DFT results

compound, space group, functional, electron–LO-phonon coupling constant αe, electron polaron binding energy [meV], polaron effective mass m*p (electron) [m_0], ⟨ħω_LO⟩ [meV]
delafossite CuGaO2, R-3m, r²SCAN, 0.790, 56, 0.57, 71